Computed values

## In$_{4}$GeSe$_{4}$ (space group Pa$\bar{3}$)
r²SCAN results
unit cell volume: 2043 Å³
number of formula units Z: 8
volume per atom: 28.37 Å³

## ScNi (space group Pm$\bar{3}$m)
LDA results
unit cell volume: 29.23 Å³
number of atoms in the cell: 2

## LuMg3 (space group P3m1)
r²SCAN results
unit cell volume: 292.0 Å³
number of formula units Z: 3

## CaMgBi$_{2}$ (space group P4/nmm)
r²SCAN+rVV10 results
unit cell volume (8 atoms): 235.2 Å³